Hf3SiO8 in Pmm2 / PBEsol / unit cell volume: 126.8 Å³ / number of formula units Z: 1 / volume per atom: 10.56 Å³
CuV$_{12}$O$_{30}$ in C2/m, No. 12 / r2SCAN / cell volume (Z = 2): 1078 Å³ / volume per atom: 12.53 Å³
LiPdGa2 in Fm-3m / PBEsol / volume of the unit cell (Z = 4): 226.2 Å³ / volume per atom: 14.14 Å³
Ga2AlAsSb2 in Imm2 / PBE / volume of the unit cell: 334.0 Å³ / number of atoms in the cell: 12
CsRbPdGe2 in C2 / r2SCAN+rVV10 / unit-cell volume (20 atoms): 628.6 Å³
Ba2IBrF2 in P4mm / r2SCAN / volume of the conventional unit cell: 497.2 Å³ / number of atoms in the cell: 18 / volume per atom: 27.62 Å³
CdInAlO$_4$ in R3m, No. 160 / MACE-MPA-0 (machine-learned potential) / unit cell volume (hexagonal axes, 21 atoms): 266.4 Å³
HfSi$_3$ in Pmma, No. 51 / r2SCAN / volume of the unit cell: 277.9 Å³ / number of atoms in the cell: 16 / volume per atom: 17.37 Å³